Simulation summary

crystal & symmetry & case & functional & computed band gap [eV] \\
\hline
MgLu$_2$Ge$_2$(100) surface & #127 & 10.6 Å film & hybrid DFT (HSE06) & 0.0 \\
cesium neptunate & #139 & - & hybrid DFT (HSE06) & 3.3 \\
Cs$_2$Cu$_2$NiF$_6$ & #12 & - & hybrid DFT (HSE06) & 3.3 \\
Ni14RhCu & Amm2 & - & DFT (r2SCAN) & 0.0 \\